triclinic NbS2F2 (space group P-1, no. 2); r2SCAN+rVV10; rate of change of the band gap with pressure: -21.4 meV/GPa; calculated bandgap volume deformation potential αV: 0.62 eV; calculated derivative of the smallest direct gap with respect to ln V: 0.74 eV; modulus of hydrostatic compression: 29.1 GPa
rhombohedral strontium hafnium oxide Sr2Hf7O16 (space group R-3, no. 148), at 300 K; r2SCAN; median mean free path Λ of thermal energy carriers: 43 nm; κ-weighted median phonon speed: 3.1 km s⁻¹; τ_median of heat-conducting phonons: 13 ps
O1-nickel dioxide (space group P-3m1, no. 164), vacant oxygen site; HSE06; E(-1/-2) - E_VBM: 1.93 eV; E_CBM - E(-1/-2): 0.55 eV
monoclinic ordered Ga1.875Al0.125Sn0.875Si0.125O5 (space group Pm, no. 6); r2SCANh; calculated band gap: 3.86 eV
monoclinic In3PAs2 (space group Cm, no. 8); GFN1-xTB (tight binding); V/N: 27.5 A^3/atom
tetragonal barium platinum tin antimonide Ba2Pt4SnSb3 (space group P-4m2, no. 115); r2SCAN; Ba 5d contribution to N(EF) in states per eV per Ba atom: 0.47; Pt 5d contribution to N(EF) in states per eV per Pt atom: 0.35; Sn 5s contribution to N(EF) in states per eV per Sn atom: 0.092; Sn 5p contribution to N(EF) in states per eV per Sn atom: 0.36; Sb 5s contribution to N(EF) in states per eV per Sb atom: 0.049; Sb 5p contribution to N(EF) in states per eV per Sb atom: 0.48
LiScSiO4 (space group Pnma); r2SCAN; percentage of the positive CTE contribution offset by negative-Grüneisen modes at 300 K (r2SCAN): 0.00 %; direction-averaged CLTE at 300 K (full QHA with r2SCAN): 11.5 10⁻⁶/K
monoclinic (ClO2)SbF6 (space group P2/c, no. 13), Sb-121 Mossbauer data; r2SCAN+rVV10; Sb isomer shift relative to InSb: 9.97 mm/s; electric quadrupole interaction parameter eQV_zz for antimony: 1.24 mm/s; electric field gradient Vzz at Sb: -2.83 ×10²¹ V/m²; ηQ(Sb): 0.01
Mg2OSe (space group Pmmn), Mg vacancy, site 2a at 0.25 0.25 0.17; r2SCAN with HSE06 band edges (remark: further charges may be stable); E(-1/-2) - E_VBM: 0.80 eV; E_CBM - E(-1/-2): 2.77 eV
C9H12Br2CuN4O3 (space group P-1); r2SCAN+rVV10 shifted to the HSE06 gap; refractive index n (λ → ∞): 1.86; ion-clamped dielectric constant: 3.46; refractive index n (λ = 589 nm): 1.94; birefringence Δn at long wavelengths: 0.422; birefringence at 589 nm: 0.505; direct absorption onset at α = 1 μm⁻¹: 2.68 eV
rhombohedral ordered In0.375Ga0.625As (space group R3m, no. 160); PBE0-1/3+SOC; calculated direct band gap: 1.544 eV
trigonal InSiTe3 (space group P-31m, no. 162), +0.8% biaxial strain in the (0001) plane; r2SCAN+D3(BJ); V/N: 31.6 A^3/atom
tetragonal intermetallic LaAu3Ga4 (space group P4/mmm, no. 123); r2SCAN; minimum gold–gallium bond distance d_min: 2.60 Å; minimum lanthanum–gold bond distance d_min: 3.37 Å
As_Ge or As_Si at the interface between Si and the Si0.75Ge0.25(001) substrate, 1.66×10¹⁴ per cm²; HSE06 (remark: the alloy is an ordered stand-in); substitutional impurity energy on the germanium site in the bulk region of Si0.75Ge0.25, referenced to the principal interface site: 0.00 eV; energy at the Ge site in the second atomic layer of Si0.75Ge0.25 relative to the main interface site: 0.01 eV; energy for Si-site substitution in the second atomic layer of Si with respect to the main interfacial site: 0.00 eV; relative energy E_rel on an interior Si lattice site (main interface site taken as zero): 0.01 eV
rhombohedral CuF3 (copper(III) fluoride) (space group R-3c, no. 167), at 300 K; r2SCAN; single-grain lattice thermal conductivity κl (a axis, 100 nm grain): 9.1 W m⁻¹ K⁻¹; intragrain lattice thermal conductivity along b for a grain size of 100 nm: 9.1 W m⁻¹ K⁻¹; lattice thermal conductivity κL of an individual 100 nm crystallite along the c axis: 14 W m⁻¹ K⁻¹
triclinic KSe2Br4 (space group P1, no. 1); r2SCAN+rVV10 shifted to the HSE06 gap; calculated E_onset − Eg: 0.08 eV; direct absorption onset at α = 10 μm⁻¹: 2.90 eV; α_dir(589 nm): 0.00 per μm; maximum theoretical PV efficiency for a 0.5-micrometer-thick absorber (direct absorption only): 8.9 %